DFT results

We ran PET-MAD-S 1.6 (machine-learned potential) on MgLa2N2 (I4/mmm, No. 139) and found that its formation energy is -1.23 eV atom⁻¹.